With r2SCAN with HSE06 band edges, we obtain for a native Li interstitial in cation-ordered rock salt lithium orthoniobate (in the growth limit that most favours this defect) (remark: further charges may be stable) a formation energy with Fermi level in mid gap of -0.29 eV.

With r2SCAN+SOC, we obtain for holes in K2(HCO3)F·H2O [P21/m, no. 11] (remark: The holes are so heavy that they may hop rather than move in bands, which the calculation assumes) a Seebeck coefficient at 900 K (doping 1e+18 per cm³) of 828 μV/K, a Seebeck coefficient at 900 K (doping 1e+19 per cm³) of 629 μV/K, a Seebeck coefficient at 900 K (doping 1e+20 per cm³) of 430 μV/K and a Seebeck coefficient at 900 K (doping 1e+21 per cm³) of 227 μV/K.